## MnScO3 (space group P63cm)
r2SCAN+U results
average Bader volume per Mn atom: 8.7 Å³
average Bader volume per Sc atom: 8.4 Å³
average Bader volume per O atom: 12.6 Å³

## BaNiZnGa2 (space group P4/mmm)
r2SCAN results
average Ba Bader charge: 1.02 e
average Ni Bader charge: -0.62 e
average Zn Bader charge: -0.08 e
average Ga Bader charge: -0.16 e

## Y3Au7Ga4 (space group C2/m)
r2SCAN results
number of electrons in occupied 4p states per Ga atom: 2.6
barycentre of the filled part of the Ga 4p band referenced to the Fermi energy: -3.36 eV

## aluminium nitride, (Zr_Al–Ga_Al) defect complex
PBE0 results
Eb (isolated defects minus complex) for (Ga_Al–Zr_Al)^{+1} from Ga_Al^{0} + Zr_Al^{+1}: 0.02 eV
Eb (isolated defects minus complex) for (Ga_Al–Zr_Al)^{0} from Ga_Al^{0} + Zr_Al^{0}: -0.01 eV
Eb (isolated defects minus complex) for (Ga_Al–Zr_Al)^{-1} from Ga_Al^{0} + Zr_Al^{-1}: -0.04 eV